Calculated properties

CaLaPtGe₂ (space group C2/m) by DFT-r2SCAN -> absorption of a small sphere in water (400 to 700 nm) 17 μm²/μm³, absorption of a small sphere in water (700 to 1350 nm) 7.0 μm²/μm³
Sr₂Ag₄SnGe₃ (space group P4̄m2) by DFT-r2SCAN -> absorption of a small sphere in water (400 to 700 nm) 28 μm²/μm³, absorption of a small sphere in water (700 to 1350 nm) 5.2 μm²/μm³
Mg₃Rh₂CuIn₃ (space group P6̄2m) by DFT-r2SCAN -> absorption of a small sphere in water (400 to 700 nm) 20 μm²/μm³, absorption of a small sphere in water (700 to 1350 nm) 3.4 μm²/μm³
Hf3GeAs2 (space group Immm) by DFT-r2SCAN -> absorption of a small sphere in water (400 to 700 nm) 12 μm²/μm³, absorption of a small sphere in water (700 to 1350 nm) 11 μm²/μm³
Ti₄GaAlO₂ (space group P6̄m2) by DFT-r2SCAN -> absorption of a small sphere in water (400 to 700 nm) 16 μm²/μm³, absorption of a small sphere in water (700 to 1350 nm) 3.9 μm²/μm³
LaHf4N6 (space group Cmcm) by DFT-r2SCAN -> absorption of a small sphere in water (400 to 700 nm) 2.4 μm²/μm³, absorption of a small sphere in water (700 to 1350 nm) 16 μm²/μm³
La2ZnGa (space group P4/mmm) by DFT-r2SCAN -> absorption of a small sphere in water (400 to 700 nm) 16 μm²/μm³, absorption of a small sphere in water (700 to 1350 nm) 4.2 μm²/μm³
Ga2Al5 (space group C2/c) by DFT-r2SCAN -> absorption of a small sphere in water (400 to 700 nm) 2.1 μm²/μm³, absorption of a small sphere in water (700 to 1350 nm) 0.73 μm²/μm³
Sc₃IrIn₃Ge₂ (space group P6̄2m) by DFT-r2SCAN -> absorption of a small sphere in water (400 to 700 nm) 9.0 μm²/μm³, absorption of a small sphere in water (700 to 1350 nm) 3.3 μm²/μm³
Zn2GaAl6 (space group C2/m) by DFT-r2SCAN -> absorption of a small sphere in water (400 to 700 nm) 2.5 μm²/μm³, absorption of a small sphere in water (700 to 1350 nm) 0.76 μm²/μm³
Dy2Rh3Ge5 (space group Ibam) by DFT-r2SCAN -> absorption of a small sphere in water (400 to 700 nm) 14 μm²/μm³, absorption of a small sphere in water (700 to 1350 nm) 6.9 μm²/μm³
Cr₄InGeN₂ (space group P6̄m2) by DFT-r2SCAN -> absorption of a small sphere in water (400 to 700 nm) 12 μm²/μm³, absorption of a small sphere in water (700 to 1350 nm) 4.8 μm²/μm³